Simulation summary

We ran DFT (r2SCAN) on Zr2SiN in P6_3/mmc and found that its total magnetic moment per formula unit is 0.00 μB. When CoGa in R-3m is calculated with DFT (r2SCAN) (remark: the magnetic order is undecided), the total spin moment is 0.55 μB/formula unit. When Ba2AuAs in Pmn2_1 is calculated with DFT (r2SCAN), the net magnetic moment is 0.00 μB/formula unit. When Hf4Ir2In5 in P2/m is calculated with DFT (r2SCAN), the total spin moment is 0.00 μB per formula unit. When ArNi2F6 in Fd-3m is calculated with r2SCAN+rVV10, the net magnetic moment is 2.00 μB/formula unit. When Ti3V3Pt2 in R32 is calculated with DFT (r2SCAN), the magnetic moment is 0.00 μB per formula unit. When Ac2SeF4 in R3m is calculated with r2SCANh, the magnetic moment is 0.00 μB per formula unit. When Ti2MoC2O in P6_3/mmc is calculated with DFT (PBEsol), the total magnetic moment per formula unit is 0.00 μB. We ran DFT (r2SCAN) on PrB12 in Fm-3m (remark: 4f moments left out) and found that its net moment per formula unit is 0.00 μB. When Ni9H in P-3m1 is calculated with DFT (r2SCAN) (remark: the magnetic order is undecided), the magnetic moment is 5.95 μB per formula unit. When Ag2CdSiS4 in Pmn2_1 is calculated with HSEsol, the net magnetic moment is 0.00 μB per formula unit. We ran hybrid DFT (HSE06) on FePd3Ag in Cmcm (remark: another spin order may be lower) and found that its total magnetic moment per formula unit is 3.92 μB. We ran optB86b-vdW on BaIrSi in P4/nmm and found that its M_tot per f.u. is 0.00 Bohr magnetons. When CrSbF8 in C2/m is calculated with r2SCAN+U, the total magnetic moment per formula unit is 0.00 μB. We ran DFT (r2SCAN) on Rb2TeBrClF4 in P-1 and found that its magnetic moment is 0.00 μB/formula unit. When RbPdCd3 in Imma is calculated with DFT (r2SCAN), the magnetic moment is 0.00 μB/formula unit. When HfTi3N2 in Amm2 is calculated with DFT (r2SCAN), the total spin moment is 0.00 μB per formula unit. We ran DFT (r2SCAN) on LaMnTi2O6 in Pmc21 and found that its total spin moment per formula unit is 0.00 μB. When RbCuTeS3 in P2_1/c is calculated with r2SCAN+rVV10, the total spin moment per formula unit is 0.00 μB. We ran DFT (r2SCAN) on Si2B3O4N3 in Cm and found that its net magnetic moment is 0.00 μB per formula unit. When Rb2UTiO6 in P4mm is calculated with DFT (r2SCAN), the total magnetic moment is 0.00 μB per formula unit. We ran hybrid DFT (HSE06) on Ac(CN2)Cl in P2_1/m and found that its magnetic moment is 0.00 μB per formula unit. When ZrTiCl6 in Fm-3m is calculated with DFT (PBEsol) (remark: not the ground state), the magnetic moment per formula unit is 1.55 μB. When NiAs-type VTe in P63/mmc is calculated with r2SCAN+rVV10, the magnetic moment is 0.00 μB/formula unit. When CsMn2InCl6 in C2/c is calculated with r2SCAN+U+rVV10, the total spin moment is 0.00 μB per formula unit. We ran DFT (r2SCAN) on Ag2MgSiSe4 in Pc and found that its total spin moment is 0.00 μB/formula unit. When K3SbSe4 in R3c is calculated with DFT (r2SCAN), the total magnetic moment is 0.00 μB per formula unit. We ran r2SCAN+U on Ba2FeSbO6 in Cmmm and found that its magnetic moment is 0.00 μB/formula unit. We ran r2SCAN+rVV10 on Ti2CBr2 in P-3m1 and found that its net moment is 0.00 μB/formula unit. We ran DFT (r2SCAN) on Y4AsSe3 in I4/mmm and found that its M_tot per f.u. is 0.00 Bohr magnetons. When Mg2Rh5GaB2 in P4/mbm is calculated with DFT (r2SCAN), the total spin moment is 0.00 μB per formula unit. When Zr5Si2SbO in Cmcm is calculated with DFT (r2SCAN), the net moment is 0.00 μB/formula unit.